DFT results

KNaS2O7 in P-1, holes; r²SCAN with spin–orbit coupling (remark: The holes are so heavy that they may hop rather than move in bands, which the calculation assumes); thermoelectric power (TEP) at 900 K with doping of 1e+18 per cubic centimetre 863 μV/K; thermoelectric power (TEP) at 900 K with doping of 1e+19 per cubic centimetre 665 μV/K; thermoelectric power (TEP) at 900 K with doping of 1e+20 per cubic centimetre 466 μV/K; thermoelectric power (TEP) at 900 K with doping of 1e+21 per cubic centimetre 266 μV/K
triclinic Fe₃Ba₂HP₆O₂₂ in P-1; r²SCAN+U; hole effective mass mh* at 18° from [100] 6.7 mₑ; hole effective mass at 18° from the normal to the ac plane 21 mₑ
orthorhombic TaRb₃S₄ in Pnma, at T = 300 K; r²SCAN+rVV10; cubic-to-harmonic force ratio in percent at classical thermal displacements 20; four-phonon percentage of the total scattering rate of heat-carrying phonons 25; 100 × κC/(κP + κC) 49
monoclinic Bi₂AcNa₃S₆ in C2/m; r²SCAN with spin–orbit coupling; spin-orbit-induced spin splitting in the valence band 0.00 meV; spin-splitting parameter α of the valence band 0.00 eV Å; SOC-induced conduction-band spin splitting 0.00 meV; spin-splitting coefficient αCB 0.00 eV Å
orthorhombic Ge₅Si₂C in Cmm2, at a pressure of 8 GPa; HSE06; lowest zone-centre optic mode frequency (negative when imaginary) 85.61 cm-1
tetragonal AlMo₂Ti₃ in P4/mmm; PBEsol; computed Eg 0.00 eV
La5As4P in Immm; r²SCAN+rVV10; first-neighbor distance r(La–P) 3.04 Å; first-neighbor distance r(La–As) 3.07 Å
HoCuIn in P-62m, (11-21) surface, ending in 2 Cu over 2 Ho; r2SCAN; E_vac − EF 3.52 eV
orthorhombic V₆BaO₁₁ in Cmcm, Ba 3d5/2; r²SCAN+U; binding energy EB (E_VBM = 0) 778.03 eV
triclinic C₈H₁₉NO₈ in P-1; r²SCAN+rVV10 shifted to the HSE06 gap; refractive index at 589 nm at 38° to the c axis 1.56; refractive index at 589 nm for light polarized at 33° to b 1.59; 589 nm refractive index along an indicatrix axis inclined at 40° to a 1.59
tetragonal BeZn₄S₅ in I-4m2; r2SCAN; root-mean-square displacement of Zn along one axis at 298 K 0.098 Å; root-mean-square displacement of Be along one axis at 298 K 0.096 Å; root-mean-square displacement of S along one axis at 298 K 0.085 Å
monoclinic ordered Sn₀.₅Ge₆.₅C in Cm, neutral Va_C (site 1 of 2), 48-atom host supercell, chemical potentials taken from the elemental phases; MACE-MPA-0 (machine-learned potential); energy of formation -2.26 eV
tetragonal Ru₂YGe₂ in I4/mmm; r2SCAN; reflectance at a wavelength of 450 nm 41 %; reflectance at a wavelength of 550 nm 44 %; reflectance at a wavelength of 633 nm 47 %; reflectance at a wavelength of 650 nm 47 %
triclinic C₆H₁₁N₂O₄P in P-1; r²SCAN+rVV10; energy above the convex hull 125 meV/atom; crystal binding energy relative to isolated atoms 4.65 eV per atom; calculated density 1.60 g/cc
HfO₂/IrSc interface; r²SCAN with HSE06 band edges (remark: a learned potential made the glass; doubtful); Schottky barrier to the valence band 4.22 eV
orthorhombic TbLiO₂ in Pnma, at T = 300 K; r2SCAN; a-axis lattice thermal conductivity of a single 100 nm grain 3.0 W/m·K; phonon thermal conductivity in the b direction inside one 100 nm grain 5.1 W/m·K; grain-interior phonon thermal conductivity parallel to c at 100 nm grain size 2.5 W/m·K